{"compound": "ThCo2Ni3", "space_group": "Cmmm", "method": "r2SCAN", "largest atomic moment [μB]": 1.68, "magnetisation [T]": 0.48, "size of the spin polarisation at Fermi level [%]": 59, "lead of parallel spins over the best other order [meV per magnetic atom]": 19}
{"compound": "NiPd4In", "space_group": "Cmmm", "system": "at p = 3 GPa", "method": "r2SCAN", "volume [Å³ per atom]": 14.7}
{"compound": "Y8PdGa2", "space_group": "C2/m", "method": "r2SCAN", "elastic constant (C11) [GPa]": 77.1, "elastic constant (C12) [GPa]": 38.0, "elastic constant (C13) [GPa]": 40.5, "elastic constant (C22) [GPa]": 85.5, "elastic constant (C23) [GPa]": 48.8, "elastic constant (C33) [GPa]": 76.2}
{"compound": "WCr2Ga", "space_group": "P4/mmm", "method": "r2SCAN + SOC", "orbital moments (spins along a, Cr) [μB]": -0.022}
{"compound": "CaCu2AlS4", "space_group": "I-42m", "method": "r2SCAN", "plasma frequency [eV]": 1.62, "rms Fermi velocity [×10⁵ m/s]": 2.38, "resistivity times mean free path [×10⁻¹⁶ Ω m²]": 46.9, "lowest plasma frequency [eV]": 0.65, "highest plasma frequency [eV]": 1.93, "resistivity times mean free path along best axis [×10⁻¹⁶ Ω m²]": 33.1}
{"compound": "Hf4Ti2SiGe3", "space_group": "Amm2", "system": "uniaxially strained by -2.4% along [100]", "method": "BLYP", "density of states within about 0.2 eV of the Fermi level [states/eV per atom]": 0.891}
{"compound": "MgZnSeS", "space_group": "R3m", "system": "Zn monovacancy (VZn)", "method": "DD-RSH-CAM", "remark": "further charges may be stable", "transition level below conduction band (+3/+2) [eV]": 3.77, "transition level above valence band (+2/0) [eV]": 1.03, "transition level below conduction band (+2/0) [eV]": 2.83, "transition level above valence band (0/-1) [eV]": 1.44, "transition level below conduction band (0/-1) [eV]": 2.42}
{"compound": "Zn2Ge3O8 (210) surface", "space_group": "P4_332", "method": "r2SCAN", "surface energy [J/m²]": 1.17}
{"compound": "InGaZnO4", "space_group": "P2/m", "system": "F-Sn pair (FO–SnGa), ordered alloy phase", "method": "HSE06", "remark": "shallow levels aren't counted", "highest stable charge [e]": 2, "lowest stable charge [e]": 0}
{"compound": "Ti4NbCo5", "space_group": "P4/mmm", "method": "AM05", "net magnetic moment [μB per atom]": 0.13}
{"compound": "RaNp(PO4)2", "space_group": "C2/c", "method": "r2SCAN+U", "sizes of spin moments (with spin-orbit coupling, Np) [μB]": 2.55}
{"compound": "melt-quenched amorphous Ge0.28Te0.28Se0.25Sb0.19", "method": "r2SCAN with HSE06's shift", "remark": "a learned potential made the glass", "refractive index at 1550 nm": 4.342}